First-principles data

[r2SCAN] FeRh5Ir2 (space group I4/mmm): average net Bader charge per Fe atom = 0.76 e, average net Bader charge per Rh atom = -0.12 e, average net Bader charge per Ir atom = -0.09 e